Computed values

According to r²SCAN, BaUO$_{2}$(PO$_{4}$)F (space group P2$_{1}$/c) has a nearest neighbours (P–O) of 1.51 Å, a nearest neighbours (U–O) of 1.79 Å, a nearest neighbours (U–F) of 2.39 Å and a nearest neighbours (Ba–O) of 2.67 Å.